Zr3O3N2 [P-1] / r2SCAN meta-GGA / cell volume per atom: 14 A^3/atom
MgPt3O6 [C2/m] / HSE06 hybrid DFT / net magnetization: 0.0 Bohr magnetons per atom